Simulation summary

We ran HSE06 with spin–orbit coupling on Cu$_{3}$AsO$_{4}$ in I$\bar{4}$2m and found that its m$_{e}$* (lightest direction) is 0.30 m0, its m$_{e}$* (heaviest direction) is 0.35 m0, its DOS effective mass m$_{d}$* of the conduction band is 0.30 m0, its CB effective density of states at room temperature is 4.1e+18 per cm³, its m$_{h}$* is 3.8 m0 and its m$_{h}$* in the lightest direction is 3.2 m0.
We ran hybrid DFT (HSE06) on RhMgLa$_{2}$O$_{6}$ in P2$_{1}$/c and found that its m$_{e}$* (lightest direction) is 2.0 m0, its m$_{e}$* (heaviest direction) is 11 m0, its DOS effective mass m$_{d}$* of the conduction band is 2.6 m0, its CB effective density of states at room temperature is 1.1e+20 per cm³, its m$_{h}$* is 4.2 m0 and its m$_{h}$* in the lightest direction is 2.9 m0.
We ran HSE06 with spin–orbit coupling on ZnGeAs2 in P-4m2 and found that its m$_{e}$* (lightest direction) is 0.13 m0, its m$_{e}$* (heaviest direction) is 0.16 m0, its DOS effective mass m$_{d}$* of the conduction band is 0.24 m0, its CB effective density of states at room temperature is 2.9e+18 per cm³, its m$_{h}$* is 0.31 m0 and its m$_{h}$* in the lightest direction is 0.26 m0. In the lab, ZnGeAs2 (chalcopyrite, I-42d) shows a hole mass of 0.4 m_e.